DFT results

Crystal	Symmetry	Method	Result
Tl5PS4Br2	Amm2	r²SCAN+rVV10	hole mass (along a) 0.45 m_e; hole mass (along c) 0.59 m_e; hole mass (along b) 1.2 m_e
Ca2AlTiSi2O9F	P-1	r²SCAN	hole mass (at 6° from a) 5.5 m_e; hole mass (at 16° from b) 11 m_e; hole mass (at 9° from the normal to the ab plane) 19 m_e
Ag5MgSbO6	P-31c	r²SCAN	hole mass (in the ab plane) 1.4 m_e; hole mass (along c) 1.0 m_e
barite (BaSO4)	-	r²SCAN	hole mass (along b) 6.5 m_e; hole mass (along c) 8.4 m_e; hole mass (along a) 21 m_e
Sb2TeSe2	R3m	r²SCAN+rVV10	hole mass (in the ab plane) 0.35 m_e; hole mass (along c) 0.35 m_e
Hg2Mn3O8	C2/m	r²SCAN+U	hole mass (at 7° from a) 4.3 m_e; hole mass (along b) 4.5 m_e; hole mass (at 7° from the normal to the ab plane) 11 m_e
Ca3BiP	Pnma	r²SCAN+rVV10	hole mass (along b) 0.41 m_e; hole mass (along a) 0.67 m_e; hole mass (along c) 1.3 m_e
gamma-Li3PO4	-	r²SCAN	hole mass (along b) 5.2 m_e; hole mass (along c) 6.6 m_e; hole mass (along a) 13 m_e